Computed values

Within r2SCAN+rVV10 with HSE06 band edges, the tetragonal SnO(001)/tetragonal CuGaSe₂(110) heterointerface is found to have a hole barrier from the film into the substrate of 0.310 eV and an electron barrier from the substrate into the film of -0.812 eV.
Within r2SCAN+rVV10 with HSE06 band edges, the orthorhombic MoO₃(100)/cubic CdS(100) heterointerface is found to have a hole barrier from the film into the substrate of -1.89 eV and an electron barrier from the substrate into the film of -0.80 eV.